Ga4Pd (space group Ccce, no. 68) | MACE-MPA-0 (machine-learned potential) | unit cell volume (20 atoms): 366.5 Å³
pyrite-type iridium(IV) oxide | revTPSS | unit cell volume: 118.1 Å³ | number of atoms in the cell: 12